crystal & symmetry & method & maximum integrated spin magnetization within an atomic sphere [μB] \\
\hline
AuCs2F6 & C2/m & DFT-r2SCAN & 0.39 \\
S3ScU & Cmcm & DFT-r2SCAN & 2.44 \\
K3Cu2FeCl9 & C2/m & r²SCAN+U & 3.99 \\
Co2CuLa2 & Immm & DFT-r2SCAN & 1.54 \\